Calculated properties

Task: estimate the r²SCAN result for DyPdZn (P-62m, #189).
Answer: field gradient Vzz (Zn) 1.12 ×10²¹ V/m², field gradient's asymmetry (Zn) 0.95, quadrupole coupling size (Zn) 3.31 MHz and highest NQR line (Zn) 0.884 MHz

Q: What does r²SCAN give for Au14SbAs (Amm2)?
A: The formation energy is 0.1 eV/atom.

Task: estimate the r²SCAN+SOC result for the (10-10) facet of Ca4Pt3Ag (R-3m, #166) (d_slab = 7.1 Å).
Answer: work function 3.1 eV

Task: estimate the r²SCAN result for MnFeCo2 (P4/mmm, #123).
Answer: nearest neighbours (Fe–Co) 2.44 Å and nearest neighbours (Mn–Co) 2.50 Å

Task: estimate the G0W0 with the Bethe-Salpeter equation (from r²SCAN) result for AuAsO4 (C2/c).
Answer: calculated optical gap by G0W0 and the Bethe-Salpeter equation 2.65 eV, energy of the lowest direct exciton by G0W0 and the Bethe-Salpeter equation 2.70 eV and calculated binding energy of the exciton that the optical gap counts 1.65 eV

Task: estimate the r²SCAN result for ScMnCoP2 (I-4m2, #119).
Answer: absorption of a small sphere in water (400 to 700 nm) 14 μm²/μm³ and absorption of a small sphere in water (700 to 1350 nm) 7.1 μm²/μm³

Task: estimate the r²SCAN+rVV10 result for Tl3NpCl6 (P21/c, #14).
Answer: electron effective mass 21.00 m_e

Q: What does r²SCAN+rVV10+SOC give for FeAsSe (P21/c)?
A: The volume is 16 Å³/atom.

Task: estimate the r²SCAN result for a neutral Ni vacancy in Rh2NiAl4 (R-3m) (28-atom cell, from the pure elements).
Answer: formation energy 1.5 eV

Task: estimate the r²SCAN result for perovskite-type NdRh3B.
Answer: permittivity at 633 nm (ε1) 13 and permittivity at 633 nm (ε2) 27

Task: estimate the r²SCAN result for FeCo (Fd-3m, #227) (remark: metallic, and in good metals electrons carry most of the heat).
Answer: electronic thermal conductivity by Wiedemann Franz at 300 K (PBEsol) 270 W/(m K), bulk over shear modulus 1.82, longitudinal sound speed 6.39 km/s, transverse sound speed 3.60 km/s, mean sound speed 4.00 km/s, Debye temperature 530 K and minimum lattice thermal conductivity 1.5 W/(m K)

Task: estimate the r²SCAN result for TlYP2S6 (P21).
Answer: elastic constant (C44) 16.6 GPa, elastic constant (C55) 8.2 GPa, elastic constant (C66) 18.3 GPa, elastic constant (C15) -0.3 GPa, elastic constant (C25) 1.3 GPa and elastic constant (C35) 6.3 GPa

Task: estimate the r²SCAN+rVV10 result for C12H24AgI3S6 (C2/m, #12).
Answer: gap slope with pressure -11.2 meV/GPa, calculated gap slope with log volume 0.13 eV, calculated least direct gap slope with log volume 0.06 eV and hydrostatic bulk modulus 11.9 GPa

Q: What does r²SCAN+rVV10 give for Sr10In2N3 (C2/m, #12)?
A: The magnetic moment is 0.1 μB/atom.

Task: estimate the r²SCAN result for CuGe2As3 (Imm2, #44).
Answer: permittivity at 633 nm (ε1) 11 and permittivity at 633 nm (ε2) 12

Q: What does r²SCAN give for cubic perovskite SrNbO3 (Pm-3m)?
A: The interband ε2 (3 eV) is 0.78 and the interband ε2 (5 eV) is 1.3.

Task: estimate the PET-OMat-S (machine-learned potential) result for ScCuOSe (P4/nmm).
Answer: lowest optical phonon at the zone centre (negative if imaginary) 43.40 cm⁻¹

Task: estimate the r²SCAN result for LiCdF4 (P-1).
Answer: electron effective mass 9.20 m_e

Task: estimate the r²SCAN+D3(BJ) result for H2InBr5 (P1, #1) (lattice fixed to that of H2GaBr5).
Answer: lowest optical phonon at the zone centre (negative if imaginary) 33.01 cm⁻¹

Task: estimate the HSE06+SOC result for electrons as charge carriers in AgPt2S4 (P2/m, #10).
Answer: Seebeck coefficient at 300 K (doping 1e+18 per cm³) -449 μV/K, Seebeck coefficient at 300 K (doping 1e+19 per cm³) -258 μV/K, Seebeck coefficient at 300 K (doping 1e+20 per cm³) -104 μV/K and Seebeck coefficient at 300 K (doping 1e+21 per cm³) -37 μV/K

Q: What does r²SCAN give for Cu4AuZn4 (I4/mmm, #139)?
A: The states at the Fermi level is 0.28 per eV per atom.

Q: What does r²SCAN give for LaSc2Se4 (Cmcm, #63)?
A: The resistivity times mean free path along worst axis is 80.8 ×10⁻¹⁶ Ω m².

Q: What does r²SCAN give for ordered Hg0.5Zn0.5Se0.75Te0.25 (C2, #5) (remark: without LO-TO splitting)?
A: The highest zone-center phonon is 210 cm-1.

Task: estimate the r²SCAN result for LaY3O6 (C2, #5) (remark: signs depend on the cell's orientation).
Answer: electrons' part of the Pockels coefficient (r22) -0.04 pm/V, electrons' part of the Pockels coefficient (r61) 0.15 pm/V, electrons' part of the Pockels coefficient (r32) -0.04 pm/V, electrons' part of the Pockels coefficient (r43) -0.04 pm/V, electrons' part of the Pockels coefficient (r41) 0.00 pm/V and electrons' part of the Pockels coefficient (r52) 0.00 pm/V

Task: estimate the r²SCAN+rVV10 result for C8H8Cu2N8 (P21/c, #14).
Answer: electron density of states mass 2.3 m_e, effective density of conduction states at 300 K 8.7e+19 per cm³, distance to the next conduction band 0.09 eV, hole mass 4.6 m_e, hole density of states mass 11 m_e and effective density of valence states at 300 K 9.6e+20 per cm³

Task: estimate the Boltzmann equation in r²SCAN+rVV10 result for SrThAs2 (Fd-3m, #227) (temperature: 300, grain: 50).
Answer: mean lattice thermal conductivity at 300 K by the Boltzmann equation in r2SCAN 6.65 W/(m K), lattice thermal conductivity in its worst direction at 300 K by the Boltzmann equation in r2SCAN 6.65 W/(m K), ratio of the best direction's lattice thermal conductivity to the worst's at 300 K by the Boltzmann equation in r2SCAN 1.00, mean width of the phonons, as a share of their frequency, at 300 K by the Boltzmann equation in r2SCAN 0.52 %, share of the lattice thermal conductivity that is tunnelling between modes at 300 K by the Boltzmann equation in r2SCAN 2.39 % and mean lattice thermal conductivity in r2SCAN with dispersion forces at 300 K in grains of 50 nm 2.8 W/(m K)

Q: What does r²SCAN+rVV10 give for Y6GaTe5 (C2/m, #12)?
A: The interband ε2 (0.5 eV) is 14, the interband ε2 (0.75 eV) is 7.5, the interband ε2 (1 eV) is 4.0, the interband ε2 (1.25 eV) is 4.5, the interband ε2 (1.5 eV) is 8.1 and the interband ε2 (2 eV) is 7.0.

Q: What does r²SCAN+U give for CrSbO3 (Pnma, #62)?
A: The density is 6.46 g/cm³ and the energy above competing phases is 198 meV/atom.

Task: estimate the HSE06 result for Ir2PtMn (Pmmm, #47).
Answer: density of states within about 0.4 eV of the Fermi level 0.593 states/eV per atom and largest spin moment on one atom 3.900 μB

Task: estimate the r²SCAN+rVV10 result for BaPd2Ge (Pmmn, #59).
Answer: plasma frequency along a 4.56 eV, plasma frequency along b 4.71 eV, plasma frequency along c 0.99 eV and highest plasma frequency of any direction 4.71 eV

Task: estimate the r²SCAN result for Y2CrMnSi2C (Cm, #8).
Answer: states at the Fermi level per eV per atom of its element (Y 4d) 0.19, states at the Fermi level per eV per atom of its element (Cr 3d) 0.46, states at the Fermi level per eV per atom of its element (Mn 3d) 0.37, states at the Fermi level per eV per atom of its element (Si 3p) 0.12 and states at the Fermi level per eV per atom of its element (C 2p) 0.075

Task: estimate the r²SCAN+rVV10 with HSE06 band edges result for a missing Te atom (v_Te) in CdInSbTe (R3m, #160) (Δμ at the growth limit of lowest defect ΔH_f) (remark: further charges may be stable).
Answer: formation energy with Fermi level at valence band top (charge +2) 1.05 eV, formation energy with Fermi level at valence band top (charge +1) 1.58 eV and formation energy with Fermi level at valence band top (charge 0) 1.53 eV